DFT results

* tetragonal HfCrN (P4/nmm), (100) face, 6.2 Å thick: PBEsol+DMFT Sommerfeld coefficient γ 9.285 mJ/(mol K²)
* cubic HgY (Pm-3m): DFT-LDA linear CTE α_avg (300 K) 12.53 ×10⁻⁶ K⁻¹, overall Grueneisen parameter (T = 300 K) 1.735, isobaric heat capacity at 300 K 51.42 J/(mol K), entropy at 298.15 K 100.76 J/(mol K)
* L21 TiFe2Al, (110) face, 6.1 Å thick: PBEsol+DMFT Sommerfeld coefficient γ 28.416 mJ/(mol K²)
* KV(SO4)2 (C2/m): r2SCAN+U molar heat capacity at constant volume at 50 K 42 J/(mol K), molar heat capacity at constant volume at 100 K 92 J/(mol K), molar heat capacity at constant volume at 200 K 155 J/(mol K), molar heat capacity at constant volume at 298 K 196 J/(mol K), molar heat capacity at constant volume at 600 K 257 J/(mol K), molar heat capacity at constant volume at 1000 K 282 J/(mol K)
* rhombohedral Co4Pd (R-3m), (11-20) face, 5.1 Å thick: PBEsol+DMFT Sommerfeld coefficient γ 149.60 mJ/(mol K²)
* rhombohedral La6RuIr2Pd (R3): r2SCAN meta-GGA E_above_hull 39 meV/atom, E_coh per atom 5.43 eV/atom, total density of states (TDOS) at EF 0.47 per eV per atom, bare linear specific-heat coefficient γb 11.2 mJ/(mol K²), volumetric mass density 7.88 g/cm³, E_form (SOC) -0.583 eV/atom
* tetragonal Sr2MgPt4Si3 (P-4m2): r2SCAN meta-GGA E_above_hull 52 meV/atom, E_coh per atom 5.16 eV/atom, total density of states (TDOS) at EF 0.54 per eV per atom, bare linear specific-heat coefficient γb 12.6 mJ/(mol K²), volumetric mass density 9.34 g/cm³, E_form (SOC) -0.940 eV/atom
* shandite-type Pd3Tl2S2: r2SCAN meta-GGA E_above_hull 0.0 meV/atom, E_coh per atom 3.62 eV/atom, total density of states (TDOS) at EF 0.49 per eV per atom, bare linear specific-heat coefficient γb 8.05 mJ/(mol K²), volumetric mass density 9.30 g/cm³, E_form (SOC) -0.407 eV/atom
* Ti8Co7Ir (I4/mmm): PBEsol+DMFT Sommerfeld coefficient γ 96.64 mJ/(mol K²)
* orthorhombic CaMg4Zn (Pmma): r2SCAN meta-GGA E_above_hull 12 meV/atom, E_coh per atom 1.84 eV/atom, total density of states (TDOS) at EF 0.43 per eV per atom, bare linear specific-heat coefficient γb 6.00 mJ/(mol K²), volumetric mass density 2.34 g/cm³
* tetragonal VGeP (P4/nmm): PBEsol+DMFT Sommerfeld coefficient γ 3.051 mJ/(mol K²)
* tetragonal Zn2RhO4 (P4122): r2SCAN meta-GGA E_above_hull 55 meV/atom, E_coh per atom 4.11 eV/atom, total density of states (TDOS) at EF 0.16 per eV per atom, bare linear specific-heat coefficient γb 2.73 mJ/(mol K²), volumetric mass density 6.48 g/cm³
* monoclinic K3CaPu2O6 (C2/m): r2SCAN+U E_above_hull 0.0 meV/atom, total density of states (TDOS) at EF 0.31 per eV per atom, bare linear specific-heat coefficient γb 8.8 mJ/(mol K²), volumetric mass density 6.13 g/cm³, D(EF) with spin-orbit interaction 0.39 per eV per atom
* hexagonal Sc6FeGe2 (P-62m): r2SCAN meta-GGA E_above_hull 39 meV/atom, E_coh per atom 4.60 eV/atom, total density of states (TDOS) at EF 0.38 per eV per atom, bare linear specific-heat coefficient γb 8.01 mJ/(mol K²), volumetric mass density 4.27 g/cm³
* cubic TiMn4Sn (F-43m): r2SCAN meta-GGA E_above_hull 125 meV/atom, E_coh per atom 3.50 eV/atom, total density of states (TDOS) at EF 0.85 per eV per atom, bare linear specific-heat coefficient γb 12.06 mJ/(mol K²), volumetric mass density 7.32 g/cm³, E_form (SOC) -0.026 eV/atom
* bulk AuSn: r2SCAN meta-GGA relative volume of formation 2.07 %, heat of formation -37.2 kJ/mol, ΔE vs. competing phases -12.4 kJ/mol, Young's modulus 65.2 GPa, volume modulus of elasticity 85 GPa, shear modulus 24 GPa
* triclinic InV2O6 (P-1): r2SCAN+U molar heat capacity at constant volume at 50 K 20.7 J/(mol K), molar heat capacity at constant volume at 100 K 63.9 J/(mol K), molar heat capacity at constant volume at 200 K 129.6 J/(mol K), molar heat capacity at constant volume at 298 K 165.6 J/(mol K), molar heat capacity at constant volume at 600 K 205.2 J/(mol K), molar heat capacity at constant volume at 1000 K 216.9 J/(mol K)
* Y2Ir2In (Immm): r2SCAN meta-GGA E_above_hull 0.0 meV/atom, E_coh per atom 5.83 eV/atom, total density of states (TDOS) at EF 0.67 per eV per atom, bare linear specific-heat coefficient γb 7.90 mJ/(mol K²), volumetric mass density 10.46 g/cm³, E_form (SOC) -0.840 eV/atom
* cubic HfPdZnAl (F-43m): r2SCAN meta-GGA E_above_hull 79 meV/atom, E_coh per atom 4.43 eV/atom, total density of states (TDOS) at EF 0.31 per eV per atom, bare linear specific-heat coefficient γb 2.88 mJ/(mol K²), volumetric mass density 9.73 g/cm³, E_form (SOC) -0.546 eV/atom
* orthorhombic LaAu4Ga (Cmcm): r2SCAN meta-GGA E_above_hull 80 meV/atom, E_coh per atom 3.94 eV/atom, total density of states (TDOS) at EF 0.42 per eV per atom, bare linear specific-heat coefficient γb 5.94 mJ/(mol K²), volumetric mass density 13.43 g/cm³, E_form (SOC) -0.541 eV/atom
* tetragonal Nb4O5 (P42/nmc): r2SCAN meta-GGA molar heat capacity at constant volume at 50 K 13.5 J/(mol K), molar heat capacity at constant volume at 100 K 58.5 J/(mol K), molar heat capacity at constant volume at 200 K 134.1 J/(mol K), molar heat capacity at constant volume at 298 K 172.8 J/(mol K), molar heat capacity at constant volume at 600 K 208.8 J/(mol K), molar heat capacity at constant volume at 1000 K 218.7 J/(mol K)
* trigonal Nb2VS4Te2 (P3m1): PBEsol+DMFT Sommerfeld coefficient γ 41.562 mJ/(mol K²)
* monoclinic La4Co4Ga (C2/m): r2SCAN meta-GGA E_above_hull 87 meV/atom, E_coh per atom 4.28 eV/atom, total density of states (TDOS) at EF 0.72 per eV per atom, bare linear specific-heat coefficient γb 15.39 mJ/(mol K²), volumetric mass density 7.18 g/cm³
* rhombohedral Ag4GeP10 (R3m): r2SCAN meta-GGA phonon entropy Sph(50 K) 51 J/(mol K), phonon entropy Sph(100 K) 147 J/(mol K), phonon entropy Sph(200 K) 309 J/(mol K), phonon entropy Sph(298 K) 432 J/(mol K), phonon entropy Sph(600 K) 674 J/(mol K), phonon entropy Sph(1000 K) 861 J/(mol K)